CdHgSe2 in P-4m2 was studied in GGA-PBE, where its cell volume equals 122.5 Å³ and its number of formula units Z equals 1. Within GGA-PBE, Fe in I4/mmm is found to have a cell volume (2 atoms) of 21.53 Å³. Within AM05, TiAl in P-6m2 is found to have a cell volume (2 atoms) of 32.40 Å³ and a volume per atom of 16.20 Å³. Within GGA-PBEsol, Ni2Al3 in I4/mmm is found to have a cell volume of 124.8 Å³ and a number of atoms in the cell of 10. Al2CO in P-6m2 was studied in DFT-LDA, where its cell volume (Z = 1) equals 41.05 Å³. NaSrNiGa in Cmcm was studied in r²SCAN, where its cell volume (16 atoms) equals 471.2 Å³ and its volume per atom equals 29.45 Å³. Mn2Si in P4/nmm was studied in r²SCAN, where its cell volume (6 atoms) equals 82.32 Å³. Within r²SCAN, LiSm2YTe5 in Immm is found to have a cell volume of 691.0 Å³ and a number of formula units Z of 2. Within GGA-PBE, ZrIr3B in Pm-3m is found to have a cell volume of 72.65 Å³ and a number of atoms in the cell of 5. Within GGA-PBE, K2AuF4 in C2/m is found to have a cell volume of 258.9 Å³, a number of atoms in the cell of 14 and a volume per atom of 18.50 Å³. Within HSE, CsY2H7 in Cmmm is found to have a cell volume of 337.6 Å³ and a number of atoms in the cell of 20. AgCoSeS in Cm was studied in GGA-PBEsol, where its cell volume (Z = 6) equals 429.1 Å³ and its volume per atom equals 17.88 Å³. Pd2SiGe2 in Cm was studied in HSE, where its cell volume (20 atoms) equals 350.0 Å³. NbMo in Pm-3m was studied in PET-OMAD-S (machine-learned potential), where its cell volume equals 32.58 Å³ and its number of formula units Z equals 1. Within r²SCANh, Mg8MoSn7Sb15Te in P1 is found to have a cell volume (32 atoms) of 1093 Å³. CsAsS3 in Immm was studied in GGA-PBEsol, where its cell volume equals 604.7 Å³, its number of atoms in the cell equals 20 and its volume per atom equals 30.24 Å³.